Computed values

brannerite-type V2CdO6 [C2/m] | optB88-vdW | cell volume 216.1 Å³ | number of atoms in the cell 18 | volume per atom 12.01 Å³
Cs2CaHg2Se4 [C2/m] | r2SCAN+rVV10 | cell volume 567.7 Å³ | number of atoms in the cell 18
K5GeO3N2H3 [P-1] | r²SCAN | cell volume (Z = 2) 447.4 Å³
SnGe3S2Se6 [Pm] | BEEF-vdW | cell volume 309.7 Å³ | number of atoms in the cell 12
bct C [I4/mmm] | PET-OMAD-S (machine-learned potential) | cell volume 47.48 Å³ | number of atoms in the cell 8 | volume per atom 5.936 Å³
TlMgNaF4 [I4mm] | PBEsol | cell volume (14 atoms) 208.7 Å³
Mg4S2SeTe [I-42m] | MACE-MPA-0 (machine-learned potential) | cell volume (16 atoms) 429.9 Å³
In2FeS4 [I-42m] | PET-OMat-S (machine-learned potential) | cell volume (14 atoms) 350.5 Å³
Pb3RuFe2O9 [P4/mmm] | PBEsol | cell volume 173.4 Å³ | number of atoms in the cell 15 | volume per atom 11.56 Å³
Ru2CeP2 [I4/mmm] | OFR2 | cell volume 158.3 Å³ | number of formula units Z 2 | volume per atom 15.83 Å³
TcBaF6 [R-3] | r²SCAN | cell volume (hexagonal axes) 344.4 Å³ | number of atoms in the cell 24
Li2Au [Immm] | PET-OMat-S (machine-learned potential) | cell volume (Z = 2) 92.39 Å³ | volume per atom 15.40 Å³